Within PBEsol, Hf5Si3N (P63/mcm) is found to have a unit cell volume of 286.0 Å³ and a number of formula units Z of 2.
CdPbI4 (C2/m, no. 12) was studied in rVV10, where its cell volume V equals 478.3 Å³ and its number of formula units Z equals 2.
Within PBE, CrFe$_{2}$As$_{6}$ (chromium iron arsenide) (P2/m, monoclinic) is found to have a unit-cell volume of 286.6 Å³, a number of atoms in the cell of 18 and a volume per atom of 15.92 Å³.
PuPt$_{2}$Si$_{2}$ (plutonium platinum silicide) (P4/nmm, tetragonal) was studied in r²SCAN (remark: not the ground state), where its unit cell volume (10 atoms) equals 175.4 Å³.
the Ta-Ru compound Ta$_{2}$Ru (P$\bar{3}$m1, trigonal) was studied in PBEsol, where its unit-cell volume (6 atoms) equals 96.24 Å³ and its volume per atom equals 16.04 Å³.
InAl$_{3}$Sb$_{4}$ (indium aluminum antimonide) (Pmn2$_{1}$, orthorhombic) was studied in HSE06+D3, where its cell volume V equals 469.0 Å³ and its number of formula units Z equals 2.
KLiO (potassium lithium oxide) (I4/mmm, tetragonal) was studied in PBEsol, where its unit cell volume equals 467.7 Å³ and its number of atoms in the cell equals 24.
Within PET-MAD-S 1.6 (machine-learned potential), the Zr-Rh-Al compound ZrRhAl$_{2}$ (P4/mmm, tetragonal) is found to have a volume of the unit cell (4 atoms) of 64.96 Å³.
Within r²SCAN, MnSiN2 (Pna21) is found to have a unit cell volume (Z = 4) of 171.2 Å³.
Within PET-MAD-S 1.6+D3(BJ) (machine-learned potential), TiCl$_{4}$ (titanic chloride) (P2/c, monoclinic) is found to have a volume of the conventional unit cell of 247.7 Å³ and a number of formula units Z of 2.
LiLa2TaO6 (P21/c) was studied in MACE-MPA-0 (machine-learned potential), where its conventional cell volume (20 atoms) equals 266.2 Å³ and its volume per atom equals 13.31 Å³.
Within PBEsol, GeSc$_{2}$SeTe$_{3}$ (Imm2, orthorhombic) is found to have a volume of the unit cell (14 atoms) of 371.8 Å³ and a volume per atom of 26.56 Å³.
Within r²SCAN, NaCuF$_{3}$ (sodium copper trifluoride) (C2/c, monoclinic) is found to have a conventional cell volume of 473.6 Å³ and a number of formula units Z of 8.
Within rVV10, V$_{2}$CP$_{2}$ (C2/m, monoclinic) is found to have a volume of the unit cell of 119.2 Å³, a number of atoms in the cell of 10 and a volume per atom of 11.92 Å³.
Ge2Sn2SeTe3 (P4mm) was studied in PBEsol, where its unit cell volume equals 219.7 Å³ and its number of formula units Z equals 1.
FrPtH$_{2}$ (francium platinum hydride) (Cmcm, orthorhombic) was studied in r²SCAN, where its cell volume V (Z = 4) equals 374.6 Å³.
Ti$_{2}$Ru$_{6}$B (titanium ruthenium boride) (Fm$\bar{3}$m, cubic) was studied in PBEsol, where its unit cell volume (Z = 4) equals 475.7 Å³.
Within SevenNet-0 (machine-learned potential), Ba$_{4}$Sn$_{3}$PbO$_{12}$ (barium tin lead oxide) (Im$\bar{3}$m, cubic) is found to have a volume of the conventional unit cell of 605.7 Å³ and a number of atoms in the cell of 40.
In$_{2}$GaAsSb$_{2}$ (F222, orthorhombic) was studied in r²SCAN, where its cell volume (Z = 4) equals 591.3 Å³.
Within r²SCAN, K$_{4}$LiNb$_{3}$O$_{10}$ (potassium lithium niobium oxide) (Cm, monoclinic) is found to have a unit cell volume of 601.2 Å³, a number of atoms in the cell of 36 and a volume per atom of 16.70 Å³.
LaNiAl$_{4}$Ge$_{2}$ (lanthanum nickel aluminum germanide) (R$\bar{3}$m, rhombohedral) was studied in HSE12, where its unit cell volume (hexagonal axes, 24 atoms) equals 465.7 Å³.
Within LDA, diamond-cubic Ge (Fd-3m) is found to have a volume of the conventional unit cell of 178.0 Å³, a number of atoms in the cell of 8 and a volume per atom of 22.25 Å³.
the Cu-Al compound Cu$_{4}$Al$_{3}$ (Immm, orthorhombic) was studied in r²SCAN, where its cell volume V equals 179.1 Å³ and its number of formula units Z equals 2.
Fe$_{2}$Br$_{3}$Cl$_{3}$ (R32, rhombohedral) was studied in r2SCAN+U+rVV10, where its conventional cell volume (hexagonal axes) equals 561.1 Å³ and its number of formula units Z equals 3.